First-principles data

Q: What does DFT (r2SCAN) give for intermetallic BaYTl2 (space group P4/mmm)?
A: The Tl 6p PDOS per atom integrated over occupied states is 2.4 and the mean energy of the filled thallium 6p states measured from the Fermi level is -1.60 eV.

Task: estimate the DFT (r2SCAN) result for AlAs3O9 (space group Cc).
Answer: O 2p PDOS per atom integrated over occupied states 5.0 and occupied O 2p band center relative to the valence band maximum -2.58 eV

Task: estimate the r2SCAN+rVV10 result for CH9Cl2N5 (space group P21/c).
Answer: Cl 3p PDOS per atom integrated over occupied states 5.7 and occupied Cl 3p band center relative to the valence band maximum -0.84 eV

Q: What does DFT (r2SCAN) give for francium actinium fluoride (FrAcF4) (space group P4/mmm)?
A: The Ac 6d PDOS per atom integrated over occupied states is 0.8, the occupied Ac 6d band center relative to the valence band maximum is -1.55 eV, the Ac 5f PDOS per atom integrated over occupied states is 0.4, the occupied Ac 5f band center relative to the valence band maximum is -1.02 eV, the F 2p PDOS per atom integrated over occupied states is 5.6 and the occupied F 2p band center relative to the valence band maximum is -0.88 eV.

Q: What does DFT (r2SCAN) give for Ti3Bi (space group Pm-3n)?
A: The Ti 3d PDOS per atom integrated over occupied states is 3.0, the mean energy of the filled titanium 3d states measured from the Fermi level is -1.30 eV, the Bi 6s PDOS per atom integrated over occupied states is 1.6, the mean energy of the filled bismuth 6s states measured from the Fermi level is -12.16 eV, the Bi 6p PDOS per atom integrated over occupied states is 3.8 and the mean energy of the filled bismuth 6p states measured from the Fermi level is -4.03 eV.

Q: What does DFT (r2SCAN) give for intermetallic FePt5Cu2 (space group I4/mmm)?
A: The Fe 3d PDOS per atom integrated over occupied states is 6.4, the mean energy of the filled iron 3d states measured from the Fermi level is -4.14 eV, the Pt 5d PDOS per atom integrated over occupied states is 9.0, the mean energy of the filled platinum 5d states measured from the Fermi level is -3.53 eV, the Cu 3d PDOS per atom integrated over occupied states is 9.7 and the mean energy of the filled copper 3d states measured from the Fermi level is -2.49 eV.

Task: estimate the DFT (r2SCAN) result for calcium cobalt palladium silicide (CaCoPdSi2) (space group I-4m2).
Answer: Co 3d PDOS per atom integrated over occupied states 7.9, mean energy of the filled cobalt 3d states measured from the Fermi level -2.04 eV, Pd 4d PDOS per atom integrated over occupied states 9.3, mean energy of the filled palladium 4d states measured from the Fermi level -4.38 eV, Si 3p PDOS per atom integrated over occupied states 3.2 and mean energy of the filled silicon 3p states measured from the Fermi level -3.41 eV

Task: estimate the DFT (r2SCAN) result for Rb2Al2O(PO4)2 (space group P-1).
Answer: Rb 4p PDOS per atom integrated over occupied states 6.0, occupied Rb 4p band center relative to the valence band maximum -8.37 eV, Al 3p PDOS per atom integrated over occupied states 0.7, occupied Al 3p band center relative to the valence band maximum -4.09 eV, P 3p PDOS per atom integrated over occupied states 1.1 and occupied P 3p band center relative to the valence band maximum -4.99 eV

Q: What does DFT (r2SCAN) give for TiGeO4 (space group P21/c)?
A: The O 2p PDOS per atom integrated over occupied states is 4.9 and the occupied O 2p band center relative to the valence band maximum is -3.07 eV.

Task: estimate the DFT (r2SCAN) result for LaIrPO (space group P4/nmm).
Answer: P 3p PDOS per atom integrated over occupied states 3.4, mean energy of the filled phosphorus 3p states measured from the Fermi level -5.28 eV, O 2p PDOS per atom integrated over occupied states 4.6 and mean energy of the filled oxygen 2p states measured from the Fermi level -4.33 eV

Q: What does DFT (r2SCAN) give for Sr2LaSbO6 (space group P21/c)?
A: The Sb 5p PDOS per atom integrated over occupied states is 1.1, the occupied Sb 5p band center relative to the valence band maximum is -3.72 eV, the O 2p PDOS per atom integrated over occupied states is 5.1 and the occupied O 2p band center relative to the valence band maximum is -1.49 eV.

Task: estimate the r2SCAN+U result for cesium copper plutonium iodide (Cs2CuPuI6) (space group C2/m).
Answer: Cs 5p PDOS per atom integrated over occupied states 6.0, occupied Cs 5p band center relative to the valence band maximum -8.26 eV, Cu 3d PDOS per atom integrated over occupied states 9.9, occupied Cu 3d band center relative to the valence band maximum -0.86 eV, Pu 6d PDOS per atom integrated over occupied states 2.1 and Pu 5f PDOS per atom integrated over occupied states 5.3